With r2SCAN+rVV10, we obtain for Sr2AuTe (Cmcm) a shear elastic modulus of 18.4 GPa, a Young modulus of 47.2 GPa, a ν of 0.28, a density of 6.22 g/cm^3, a modulus of hydrostatic compression of 35.8 GPa and a universal anisotropy index A^U of 0.96. Calculations on orthorhombic BiCr2SbO8 (Cmmm, no. 65) with r2SCAN+U yield a shear elastic modulus of 105 GPa, a Young modulus of 270 GPa, a ν of 0.28, a density of 6.91 g/cm^3, a modulus of hydrostatic compression of 204 GPa and a universal anisotropy index A^U of 1.5. With DFT (r2SCAN), we obtain for orthorhombic FeNiSi (Pnma, no. 62) a shear elastic modulus of 85.4 GPa, a Young modulus of 220 GPa, a ν of 0.29, a density of 6.93 g/cm^3, a modulus of hydrostatic compression of 168 GPa and a universal anisotropy index A^U of 0.88. Calculations on Ga5As4 (I-4m2) with r2SCAN+rVV10 yield a shear elastic modulus of 41 GPa and a Young modulus of 102 GPa. Calculations on rhombohedral zinc tellurite (ZnTeO3) (R-3, no. 148) with r2SCAN+rVV10 yield a shear elastic modulus of 25.5 GPa and a Young modulus of 63.4 GPa. Calculations on Ca2Pt2In3Sn (Cm) with DFT (r2SCAN) yield a shear elastic modulus of 38.2 GPa, a Young modulus of 98.4 GPa, a ν of 0.29, a density of 8.56 g/cm^3, a modulus of hydrostatic compression of 76.4 GPa and a universal anisotropy index A^U of 0.63. Calculations on orthorhombic NbCoB2 (Pnma, no. 62) with DFT (r2SCAN) yield a shear elastic modulus of 184 GPa and a Young modulus of 452 GPa. Calculations on rhombohedral CuRhS2 (R-3m, no. 166) with DFT (r2SCAN) yield a shear elastic modulus of 29.0 GPa, a Young modulus of 79.9 GPa, a ν of 0.38, a density of 5.27 g/cm^3, a modulus of hydrostatic compression of 102 GPa and a universal anisotropy index A^U of 4.2.